When Hf₆Fe₅Ir in Cmmm is calculated with DFT (r2SCAN), the unit cell volume (Z = 2) is 380.6 Å³.
We ran DFT (PBEsol) on Pt in Fm-3m and found that its volume of the conventional unit cell (4 atoms) is 59.89 Å³.